Computed values

Co3CuTaTi [R3m], uniaxial strain ε = +0.8% along [0001] | r2SCAN | lattice constant a: 4.751 Å | c lattice constant: 11.42 Å | mass per unit volume: 10.47 g/cm3 | mean nearest-neighbour (NN) spacing: 2.473 Å | d_min(Co–first shell): 2.343 Å | largest Co–ligand distance in the first coordination shell: 2.381 Å